compound, space group, case, theory, result, lab value
C4ScTi3, Pm-3m, -, r²SCAN, density 4.60 g/cm³; energy above competing phases 115 meV/atom; cohesive energy 6.84 eV/atom; states at Fermi level 0.26 per eV per atom, -
C4H12BKO12Sr, P1, -, r²SCAN+rVV10 shifted to the HSE06 gap, onset of direct absorption at 1 per μm 6.20 eV; computed onset above band gap 0.02 eV; onset of direct absorption at 10 per μm 7.31 eV; direct absorption at 589 nm 0.00 per μm; efficiency of an ideal solar cell 0.5 μm thick by direct absorption 0.0 %, -
"niobium (100)/barium zirconate (100) interface, coincidence cell 2", -, -, r²SCAN+rVV10, shortest distance across 2.12 Å; interface dipole 0.985 eV, -
α-ThSi2-type calcium disilicide, -, -, r²SCAN, unscreened plasma energy of free electrons 4.15 eV; least unscreened plasma energy over polarisations 3.18 eV; lowest plasmon 15.11 eV; plasmonic quality −ε1/ε2 at 633 nm 0.31; sunlight absorbed by an opaque piece 41 %; daylight through a 10 nm film 41 %, -
Ba3CoNb2O9, P-3m1, "neutral Co vacancy, Co-rich", r²SCAN+U, change of net moment 1 μB, -
MnNbO4, P2/c, -, r²SCAN+U, energy above hull 17 meV/atom; density 5.35 g/cm³, "MnNbO4 (rutile, P42/mnm): density = 5.02 g/cm³ (293 K, pycnometry)"
C2FY2, C2/c, -, r²SCAN, resistivity times mean free path along worst axis 174 ×10⁻¹⁶ Ω m², -
Hf2S2Se4Zr, Cm, -, PET-MAD-S 1.6 (machine-learned potential), transverse speed of sound in a polycrystal 2.197 km/s; elastic Debye temperature 248.3 K, -